First-principles data

Compound	Space group	Theory	Result
W4PrNa5O16	I4_1/a	DFT-r2SCAN	cell volume 1494 Å³; number of atoms in the cell 104; volume per atom 14.37 Å³
Al2LiSc3	P4/mmm	DFT-r2SCAN	cell volume (Z = 1) 119.8 Å³
Cu3RhSr4	Pmm2	DFT-r2SCAN	cell volume 220.4 Å³; number of atoms in the cell 8
CaLiP	P4/nmm	DFT-r2SCAN	cell volume (Z = 2) 114.9 Å³
Al2Mn2C3	R-3m	DFT-PBEsol	cell volume (hexagonal axes, 21 atoms) 218.8 Å³
KTaO3	Cmcm	PET-MAD-S 1.6 (machine-learned potential)	cell volume 394.0 Å³; number of formula units Z 4
HgCd3STe3	Pm	DFT-PBEsol	cell volume 253.5 Å³; number of formula units Z 1
MoZn2O5	Pnma	DFT-r2SCAN	cell volume (Z = 4) 459.5 Å³
CoTe	P6_3/mmc	DFT (LDA)	cell volume 66.12 Å³; number of formula units Z 2
CeSnO4	P4/mmm	r2SCAN+D3(BJ)-ATM	cell volume (6 atoms) 73.02 Å³; volume per atom 12.17 Å³
Pt2ScLa	R-3m	DFT-r2SCAN	cell volume (hexagonal axes, Z = 3) 269.0 Å³; volume per atom 22.42 Å³
Al2GaAs3	Imm2	MACE-MPA-0 (machine-learned potential)	cell volume 281.8 Å³; number of formula units Z 2; volume per atom 23.49 Å³
ZrCa2S2Se2	I4/mmm	PET-OMat-S (machine-learned potential)	cell volume (Z = 2) 365.6 Å³; volume per atom 26.11 Å³
GaSm3O6	Cmc2_1	DFT-r2SCAN	cell volume (40 atoms) 570.0 Å³
Ag2HgSnSe4	I-42m	SG4	cell volume (Z = 2) 438.0 Å³
CuTe	P4/nmm	rVV10	cell volume 94.85 Å³; number of formula units Z 2; volume per atom 23.71 Å³
HfNi3O5	P3	r2SCAN+U	cell volume 281.3 Å³; number of formula units Z 3; volume per atom 10.42 Å³
Ag2ScMg	Fm-3m	DFT (LDA)	cell volume (Z = 4) 282.7 Å³
La4AsPSe2	C2	DFT-PBEsol	cell volume 878.7 Å³; number of atoms in the cell 32
B2 RuTi	-	DFT (LDA)	cell volume (2 atoms) 27.65 Å³
Ca2Cs3At2Br5	I4/mmm	r2SCAN+rVV10	cell volume (24 atoms) 979.4 Å³; volume per atom 40.81 Å³
MnF2	P-31m	r2SCAN+U+rVV10	cell volume (9 atoms) 114.4 Å³
zinc-blende NiO	-	rSCAN	cell volume 87.60 Å³; number of formula units Z 4; volume per atom 10.95 Å³
In3PAs2	P-3m1	PET-OMat-S (machine-learned potential)	cell volume (Z = 1) 137.4 Å³